First-principles data

Calculations on Ca2Pd4GaGe3 (space group P-4m2) with DFT (r2SCAN) yield a volume-normalized absorption cross section of a small nanosphere in water (400–700 nm) of 37 μm²/μm³ and a volume-normalized absorption cross section of a small nanosphere in water (700–1350 nm) of 4.4 μm²/μm³.
Calculations on Ba<sub>2</sub>SrPt<sub>4</sub>Sn<sub>3</sub> intermetallic (space group P-4m2) with DFT (r2SCAN) yield a volume-normalized absorption cross section of a small nanosphere in water (400–700 nm) of 23 μm²/μm³ and a volume-normalized absorption cross section of a small nanosphere in water (700–1350 nm) of 7.6 μm²/μm³.
With DFT (r2SCAN), we obtain for barium lanthanum platinum arsenide (BaLaPt<sub>2</sub>As<sub>2</sub>) (space group P-3m1) a volume-normalized absorption cross section of a small nanosphere in water (400–700 nm) of 18 μm²/μm³ and a volume-normalized absorption cross section of a small nanosphere in water (700–1350 nm) of 5.9 μm²/μm³.
Calculations on La<sub>2</sub>PdAu<sub>2</sub> intermetallic (space group C2/m) with DFT (r2SCAN) yield a volume-normalized absorption cross section of a small nanosphere in water (400–700 nm) of 23 μm²/μm³ and a volume-normalized absorption cross section of a small nanosphere in water (700–1350 nm) of 6.2 μm²/μm³.
With DFT (r2SCAN), we obtain for palladium tin antimonide (Pd<sub>6</sub>SnSb<sub>2</sub>) (space group P-62m) a volume-normalized absorption cross section of a small nanosphere in water (400–700 nm) of 21 μm²/μm³ and a volume-normalized absorption cross section of a small nanosphere in water (700–1350 nm) of 5.5 μm²/μm³.
Calculations on scandium manganese iron silicide (ScMnFeSi<sub>2</sub>) (space group I-4m2) with DFT (r2SCAN) yield a volume-normalized absorption cross section of a small nanosphere in water (400–700 nm) of 17 μm²/μm³ and a volume-normalized absorption cross section of a small nanosphere in water (700–1350 nm) of 5.3 μm²/μm³.
With r2SCAN+rVV10, we obtain for In<sub>3</sub>SbS<sub>2</sub> (space group Pmn2<sub>1</sub>) a volume-normalized absorption cross section of a small nanosphere in water (400–700 nm) of 16 μm²/μm³ and a volume-normalized absorption cross section of a small nanosphere in water (700–1350 nm) of 10 μm²/μm³.
Calculations on ScNi<sub>5</sub>Al<sub>7</sub> intermetallic (space group Imm2) with DFT (r2SCAN) yield a volume-normalized absorption cross section of a small nanosphere in water (400–700 nm) of 15 μm²/μm³ and a volume-normalized absorption cross section of a small nanosphere in water (700–1350 nm) of 5.1 μm²/μm³.
With DFT (r2SCAN), we obtain for LaPd<sub>4</sub>ZnAl<sub>2</sub> intermetallic (space group R-3m) a volume-normalized absorption cross section of a small nanosphere in water (400–700 nm) of 29 μm²/μm³ and a volume-normalized absorption cross section of a small nanosphere in water (700–1350 nm) of 3.4 μm²/μm³.
Calculations on Sr<sub>2</sub>Au<sub>3</sub>ZnSn<sub>4</sub> intermetallic (space group P-4m2) with DFT (r2SCAN) yield a volume-normalized absorption cross section of a small nanosphere in water (400–700 nm) of 16 μm²/μm³ and a volume-normalized absorption cross section of a small nanosphere in water (700–1350 nm) of 8.2 μm²/μm³.
Calculations on Zr₂Rh₅ZnB₂ (space group #127) with DFT (r2SCAN) yield a volume-normalized absorption cross section of a small nanosphere in water (400–700 nm) of 12 μm²/μm³ and a volume-normalized absorption cross section of a small nanosphere in water (700–1350 nm) of 3.9 μm²/μm³.
With DFT (r2SCAN), we obtain for SrRh<sub>4</sub>Zn<sub>8</sub> intermetallic (space group I4/mmm) a volume-normalized absorption cross section of a small nanosphere in water (400–700 nm) of 22 μm²/μm³ and a volume-normalized absorption cross section of a small nanosphere in water (700–1350 nm) of 5.6 μm²/μm³.
With DFT (r2SCAN), we obtain for TiSnBi intermetallic (space group Fddd) a volume-normalized absorption cross section of a small nanosphere in water (400–700 nm) of 10 μm²/μm³ and a volume-normalized absorption cross section of a small nanosphere in water (700–1350 nm) of 4.0 μm²/μm³.
With DFT (r2SCAN), we obtain for SnNb3S6 (space group P6322) a volume-normalized absorption cross section of a small nanosphere in water (400–700 nm) of 8.3 μm²/μm³ and a volume-normalized absorption cross section of a small nanosphere in water (700–1350 nm) of 1.4 μm²/μm³.
With DFT (r2SCAN), we obtain for RhIr<sub>3</sub>Ga<sub>4</sub> intermetallic (space group P4/mmm) a volume-normalized absorption cross section of a small nanosphere in water (400–700 nm) of 14 μm²/μm³ and a volume-normalized absorption cross section of a small nanosphere in water (700–1350 nm) of 6.6 μm²/μm³.
With DFT (r2SCAN), we obtain for TbRhZn intermetallic (space group Pnma) a volume-normalized absorption cross section of a small nanosphere in water (400–700 nm) of 14 μm²/μm³ and a volume-normalized absorption cross section of a small nanosphere in water (700–1350 nm) of 5.3 μm²/μm³.